Simulation summary

Rh2PdSi3 [Pnma] was studied in r²SCAN, where its total spin moment per formula unit equals 0.00 μB. Within r2SCAN+rVV10, RbWO3 [P63/mmc] is found to have a total spin moment per formula unit of 0.00 μB. Within r2SCAN0, CsAlO2 [Cmce] is found to have a total spin moment per formula unit of 0.00 μB. Within PBEsol, La5YMo2O12 [P1] (remark: not the ground state) is found to have a total spin moment per formula unit of 6.0 μB. Within r²SCAN, Be3N2 [Pn-3m] is found to have a total spin moment per formula unit of 0.00 μB. Within r2SCAN+rVV10, Cs3Ag2O4 [Cmcm] is found to have a total spin moment per formula unit of 0.00 μB. Within r2SCAN+rVV10, Sb2O3 [Fd-3m] is found to have a total spin moment per formula unit of 0.00 μB. Li2GaC3 [P-3m1] was studied in r²SCAN, where its total spin moment per formula unit equals 0.00 μB. Within r²SCAN, δ-HfN is found to have a total spin moment per formula unit of 0.00 μB. Within r2SCAN+U, CoF3 [C2/c] is found to have a total spin moment per formula unit of 0.00 μB. LaNiP [P-6m2] was studied in r2SCAN+rVV10, where its total spin moment per formula unit equals 0.00 μB. C15 MgCu2 was studied in r2SCAN+rVV10, where its total spin moment per formula unit equals 0.00 μB. Ag2ZnSnS3 [P21] was studied in r2SCAN+rVV10, where its total spin moment per formula unit equals 0.00 μB. V4CTe5 [C2/m] was studied in r2SCAN+rVV10, where its total spin moment per formula unit equals 0.00 μB. SrCuScTe3 [Cmcm] was studied in r²SCAN, where its total spin moment per formula unit equals 0.00 μB. HfVAt6 [P-31m] was studied in r2SCAN+rVV10, where its total spin moment per formula unit equals 0.00 μB.